Computed values

compound & space group & case & functional & remark & result & lab value \\
\hline
Li2VF4 & Imma, #74 & - & r2SCAN+U & - & G-modulus 27 GPa; E 70 GPa & - \\
SrInAs & Pnma & - & r2SCAN+rVV10 & may be too low, without LO-TO splitting & highest phonon frequency ω_max 214 cm⁻¹ & - \\
Sr3InP3 & Cmce, #64 & - & r2SCAN+rVV10 shifted to the HSE06 gap & - & calculated absorption onset energy minus bandgap 0.44 eV; optical absorption edge at 10 μm⁻¹ (direct transitions only) 2.54 eV; direct absorption coefficient at 589 nm 2.1 per μm; photovoltaic efficiency limit of a 0.5 μm film from direct optical transitions 19.4 % & - \\
silicon diselenide & Fdd2, #43 & - & HSE06+D3 & - & calculated energy band gap 3.1 eV & SiSe2 (phase not stated): band gap 2.4 eV \\
Pd8SiBi2 & C2/m, #12 & - & DFT (r2SCAN) & - & cell volume per atom 17 Å³ per atom & - \\
CsRbLa2O4(11-20) surface & P-6m2, #187 & thickness t = 5.6 Å & DFT (LDA) & - & surface electron affinity χ 1.4 eV & - \\
ScMgCu4Al2 & P4/mmm, #123 & - & DFT (r2SCAN) & - & mean Bader charge on scandium atoms 1.50 e; mean Bader charge on magnesium atoms 1.60 e; mean Bader charge on copper atoms -1.18 e; mean Bader charge on aluminum atoms 0.82 e & - \\
α-nickel molybdate & C2/m, #12 & - & r2SCAN+U & - & electron effective mass at 5° from the c axis 3.2 m_0; electron effective mass along the b axis 11 m_0; electron mass in a direction 5° away from the perpendicular to the b–c plane 11 m_0 & - \\
CuAuSeS3 & P21/m & (10-2) surface, ending in half a plane of Se2S4 over S & DFT (r2SCAN) & - & scalar surface stress ½ Tr f (positive if tensile) -0.1 N/m & - \\
Ba3Mo2O8 & C2 & - & r2SCAN+U & - & net magnetic moment μ 0.0 μ_B/atom & - \\
LaAuTe2 & C2/m, #12 & - & RPA@r2SCAN & - & formation enthalpy -1.0 eV/atom & - \\
2H-molybdenum sulfide selenide & P6_3mc, #186 & hole transport & HSE06 with spin–orbit coupling & - & largest ratio of power factor to scattering time at 600 K with a thermopower of at least 100 μV/K in magnitude 11 ×10¹⁰ W/(m K² s); largest ratio of power factor to scattering time at 900 K with a thermopower of at least 100 μV/K in magnitude 23 ×10¹⁰ W/(m K² s) & - \\